DFT results

- PbBeSiO₄ in No. 8: r2SCAN computed least direct gap 4.78 eV, computed band gap with spin-orbit coupling 4.07 eV
- α-magnesium pyrovanadate(001) surface in No. 14, outermost layer O (out of MgVO), subsurface a half layer of O, MgV (out of MgVO) and O, from the bulk band edges: HSE06 surface ionization energy 9.3 eV
- Ca₂(CN₂)F₂ in No. 164: r2SCAN+rVV10 density 2.69 g/cm³, energy above competing phases 11 meV/atom, cohesive energy 5.79 eV/atom
- BiCrGeO6 in P42nm, at 600 K: r2SCAN+U frequency below which heat is carried (50%) 73 cm-1, frequency below which heat is carried (90%) 173 cm-1
- K₅PdO₂I in No. 123: r2SCAN+rVV10 mean Bader basin volume (K) 22.9 Å³, mean Bader basin volume (Pd) 39.7 Å³, mean Bader basin volume (O) 17.7 Å³, mean Bader basin volume (I) 58.9 Å³
- zircon-type neodymium vanadate, temperature: 300 K: r2SCAN frequency below which heat is carried in 100 nm grains (50%) 73 cm-1, frequency below which heat is carried in 100 nm grains (90%) 186 cm-1
- wolframite-type gallium tantalate, Hᵢ: r2SCAN with HSE06 band edges (remark: further charges may be stable) zero phonon line (hole capture at charge 0) 4.52 eV, relaxation energy (hole capture at charge 0) 1.05 eV, mean phonon energy (hole capture at charge 0) 70 meV, lower bound on the Huang Rhys factor (hole capture at charge 0) 15.0, classical barrier to nonradiative capture (hole capture at charge 0) 2.85 eV, emission peak if radiative (hole capture at charge 0) 3.47 eV
- Au2Zn2Al in Cmc21, (110) surface, 12.5 Å film: optB88-vdW (remark: doubtful: it includes the strain energy of another functional's geometry) surface energy 1.1 J/m2
- PbB4O7 in Pmn21: r2SCAN electron Frohlich coupling 2.88, electron polaron binding 176 meV, electron polaron mass 1.2 m_e, hole Frohlich coupling 4.87, hole polaron binding 307 meV, hole polaron mass 6.9 m_e
- FeHP₂O₇ (iron(III) hydrogen pyrophosphate) in No. 14: r2SCAN+U shear modulus 37.7 GPa, Young's modulus 82.8 GPa, Poisson ratio 0.10, density 3.07 g/cm³, hydrostatic bulk modulus 29.4 GPa, universal anisotropy index 1.0
- Mn6Si2B in P-62m: r2SCAN absorption of a small sphere in water (400 to 700 nm) 16 μm²/μm³, absorption of a small sphere in water (700 to 1350 nm) 5.2 μm²/μm³
- CdAs2 in I4122, -2.25% uniaxial strain along [110], other dimensions held: HSE06 lowest optical phonon at the zone centre (negative if imaginary) 52.36 cm⁻¹